Crystal	Symmetry	Theory	Unit cell volume (20 atoms) [Å³]
In3Ge2	Cmcm, no. 63	r2SCAN	511.2